r²SCAN predicts that Mn3Pt in P63/mmc has an imaginary part of the interband dielectric function at 3 eV of 17 and an imaginary part of the interband dielectric function at 5 eV of 8.7.

r²SCAN gives MnNiZn in Imm2 a nearest-neighbour bond length d(Mn–Ni) of 2.52 angstrom and a nearest-neighbour bond length d(Ni–Zn) of 2.53 angstrom.